[r²SCAN] Pt2YGeSi in P4/nmm: CIELAB lightness = 70, a* = 2, b* coordinate in CIELAB colour space = 3, CIE 1976 a,b chroma = 4
[r²SCAN] Au3SbS3 in R3c, at 300 K: median mean free path Λ of thermal energy carriers = 18 nm, median group velocity of heat-carrying phonons = 1.1 km s⁻¹, median relaxation time of heat-carrying phonons = 16 ps